DFT results

| formula | symmetry | case | method | result |
|---|---|---|---|---|
| ordered PtSe₀.₅S₀.₅ | P4̄m2 | temperature: 300, doping: 20 | r2SCAN with spin-orbit coupling | conductivity mass with 10²⁰ electrons per cm³ at 300 K 0.89 mₑ; peak power factor with electrons at 300 K for 10 fs 4.4 μW/(cm K²); peak power factor with electrons at 300 K for 10 fs along the best axis 5.3 μW/(cm K²); conductivity mass with 10²⁰ holes per cm³ at 300 K 0.93 mₑ; peak power factor with holes at 300 K for 10 fs 29.1 μW/(cm K²); peak power factor with holes at 300 K for 10 fs along the best axis 31.3 μW/(cm K²) |
| chalcopyrite CuGaTe2 | I-42d | temperature: 300, doping: 20 | r²SCAN | conductivity mass with 10²⁰ electrons per cm³ at 300 K 0.28 mₑ; complexity factor with 10²⁰ electrons per cm³ at 300 K 4.3; peak power factor with electrons at 300 K for 10 fs along the best axis 9.3 μW/(cm K²); conductivity mass with 10²⁰ holes per cm³ at 300 K 0.47 mₑ; complexity factor with 10²⁰ holes per cm³ at 300 K 1.7; peak power factor with holes at 300 K for 10 fs along the best axis 5.0 μW/(cm K²) |
| GaZnSbTe | P3m1 | temperature: 300, doping: 20 | r2SCAN with spin-orbit coupling | conductivity mass with 10²⁰ electrons per cm³ at 300 K 0.22 mₑ; peak power factor with electrons at 300 K for 10 fs 2.6 μW/(cm K²); peak power factor with electrons at 300 K for 10 fs along the best axis 5.7 μW/(cm K²); conductivity mass with 10²⁰ holes per cm³ at 300 K 0.69 mₑ; peak power factor with holes at 300 K for 10 fs 2.0 μW/(cm K²); peak power factor with holes at 300 K for 10 fs along the best axis 2.9 μW/(cm K²) |